First-principles data

ReSTe [No. 187]; r2SCAN+rVV10; unit cell volume (6 atoms): 128.2 Å³
chalcopyrite copper aluminum disulfide [No. 122]; SevenNet-l3i5 (machine-learned potential); unit cell volume: 299.5 Å³; number of atoms in the cell: 16; volume per atom: 18.72 Å³